Computed values

Ca3AsI3 (#221) by PET-MAD-S 1.6 (machine-learned potential) => unit cell volume (7 atoms) 241.2 Å³
Mg2Cu (Fddd) by optB88-vdW => unit cell volume (Z = 16) 864.5 Å³, volume per atom 18.01 Å³
SrCaTi2N4 (P4mm) by r²SCAN-L => conventional cell volume 111.9 Å³, number of formula units Z 1
BaAl2Te4 (#125) by r²SCAN => conventional cell volume (Z = 2) 504.6 Å³, volume per atom 36.05 Å³
InGa3BP5 (#160) by PET-MAD-S 1.6+D3(BJ) (machine-learned potential) => unit cell volume (hexagonal axes) 576.5 Å³, number of formula units Z 3, volume per atom 19.22 Å³
W2CoPt (#139) by r²SCAN => unit cell volume 114.2 Å³, number of formula units Z 2, volume per atom 14.27 Å³
Co4Pt (#87) by MEAM (force field) => unit cell volume (Z = 2) 122.3 Å³
CdZnS2 (I-42d) by HSEsol => conventional cell volume 348.3 Å³, number of formula units Z 4